LaRhIn [P-62m] by DFT (r2SCAN) → mean phonon frequency (La) 92 cm-1, mean phonon frequency (Rh) 86 cm-1, mean phonon frequency (In) 109 cm-1
CoPtIrO6 [P-31c] by r2SCAN+U → mean phonon frequency (Co) 179 cm-1, mean phonon frequency (Pt) 192 cm-1, mean phonon frequency (Ir) 192 cm-1, mean phonon frequency (O) 476 cm-1
Cs2Li3GaO4 [Ibam] by DFT (r2SCAN) → mean phonon frequency (Cs) 74 cm-1, mean phonon frequency (Li) 425 cm-1, mean phonon frequency (Ga) 244 cm-1, mean phonon frequency (O) 365 cm-1
MnCrVS4 [Cm] by DFT (r2SCAN) → mean phonon frequency 234 cm-1, Debye temperature of the mean phonon frequency 449 K, widest phonon gap 0 cm-1, zero point energy 43.5 meV/atom, isochoric specific heat at 298 K 0.544 J/(g K)